Within PET-OMat-S (machine-learned potential), Hf1 N2 Zr1 (space group P6̄m2) is found to have a unit cell volume (4 atoms) of 48.85 Å³.
Within PBE+D4, SbGaSe2Te (space group R3m) is found to have a volume of the conventional unit cell (hexagonal axes, Z = 3) of 376.8 Å³.
Within SevenNet-l3i5 (machine-learned potential), CdRh2O4 (space group Fd-3m) is found to have a cell volume V (Z = 8) of 712.0 Å³.
Pt4Se3Cl2 (space group I-4m2) was studied in r²SCAN+rVV10, where its cell volume V (Z = 2) equals 392.2 Å³ and its volume per atom equals 21.79 Å³.
rutile HfO2 (space group P42/mnm) was studied in BLYP, where its cell volume V (6 atoms) equals 78.56 Å³ and its volume per atom equals 13.09 Å³.
Within GGA-PBEsol, F6 Li1 Na1 Ti1 (space group P312) is found to have a unit cell volume (9 atoms) of 103.7 Å³.
Within HSE06, Bi1 Na1 Sr1 Zn1 (space group F4̄3m) is found to have a unit-cell volume of 480.8 Å³, a number of formula units Z of 4 and a volume per atom of 30.05 Å³.
Within r²SCAN, Br2 I2 K2 Mg1 (space group I4/mmm) is found to have a unit cell volume of 499.2 Å³, a number of formula units Z of 2 and a volume per atom of 35.66 Å³.
Au2 Si2 Th1 (space group I4/mmm) was studied in r²SCAN, where its unit cell volume equals 191.6 Å³ and its number of formula units Z equals 2.
Within GGA-PBEsol, Ca3NiIn3Ge2 (space group P-62m) is found to have a volume of the conventional unit cell (Z = 1) of 195.9 Å³ and a volume per atom of 21.76 Å³.
Ta2Sn2C (space group P-3m1) was studied in GGA-PBEsol, where its unit cell volume equals 90.60 Å³ and its number of formula units Z equals 1.
Within HSE06, rock-salt GaAs (space group Fm-3m) is found to have a unit cell volume of 151.2 Å³, a number of formula units Z of 4 and a volume per atom of 18.90 Å³.
O2 Si1 (space group I4̄2d) was studied in LDA, where its volume of the conventional unit cell (Z = 4) equals 175.9 Å³.
Within r²SCAN+D4, Cl1 Lu1 Se1 (space group Pmmn) is found to have a conventional cell volume of 164.6 Å³ and a number of atoms in the cell of 6.
Within GGA-PBE, Ge1 O4 Sn1 (space group Cmmm) is found to have a unit-cell volume (12 atoms) of 133.9 Å³.
Pd1 Rb2 Se1 Te1 (space group Imm2) was studied in r²SCAN+D3(BJ)-ATM, where its unit cell volume equals 319.2 Å³ and its number of formula units Z equals 2.
Within HSE06+D3, O1 Pb1 (space group P4/n) is found to have a unit-cell volume (80 atoms) of 1633 Å³.
Within MACE-MPA-0 (machine-learned potential), CdMgSSe (space group P3m1) is found to have a unit-cell volume of 106.8 Å³, a number of formula units Z of 1 and a volume per atom of 26.70 Å³.
Within GGA-PBEsol, B3 P1 Ta8 (space group P422) is found to have a volume of the conventional unit cell (12 atoms) of 166.2 Å³.
Cd1 H6 Ir1 Na1 (space group F4̄3m) was studied in vdW-DF2, where its unit-cell volume equals 368.5 Å³, its number of formula units Z equals 4 and its volume per atom equals 10.24 Å³.
Within r²SCAN+U, O12 Tl2 W3 (space group Pbcn) is found to have a volume of the conventional unit cell of 1332 Å³ and a number of atoms in the cell of 68.
Cs1 In1 Pt2 (space group I4̄2d) was studied in r²SCAN, where its cell volume V equals 476.0 Å³ and its number of formula units Z equals 4.
Within MS-PBEl, C1 La1 S1 Sc1 (space group R3m) is found to have a cell volume V (hexagonal axes) of 232.9 Å³ and a number of formula units Z of 3.
Within GGA-PBEsol, Ca1 Mg4 O8 Sr3 (space group Pm) is found to have a cell volume V (16 atoms) of 204.7 Å³.
Ge3 Hf3 N8 (space group C2) was studied in GGA-PBE, where its cell volume (Z = 2) equals 356.5 Å³.
B1 Ba12 Pd23 (space group P3m1) was studied in r²SCAN, where its volume of the conventional unit cell equals 792.7 Å³ and its number of formula units Z equals 1.
La5Zr2S12 (space group C2/m) was studied in r²SCAN+rVV10, where its unit cell volume equals 1003 Å³ and its number of atoms in the cell equals 38.
Within r²SCAN, NdAsO4 (space group I41/a) is found to have a cell volume (Z = 4) of 302.9 Å³ and a volume per atom of 12.62 Å³.
Within r²SCAN, gamma-CuBr is found to have a conventional cell volume of 180.9 Å³ and a number of atoms in the cell of 8.
Within HSE06+D3(BJ), Al1 La1 S6 Sb2 (space group R3m) is found to have a volume of the conventional unit cell (hexagonal axes) of 680.9 Å³ and a number of atoms in the cell of 30.
WGa (space group Cmcm) was studied in r²SCAN, where its unit-cell volume (Z = 4) equals 121.1 Å³ and its volume per atom equals 15.13 Å³.
Within r²SCAN+U, Cu2NiSiO6 (space group R3) is found to have a cell volume V (hexagonal axes, Z = 3) of 271.2 Å³.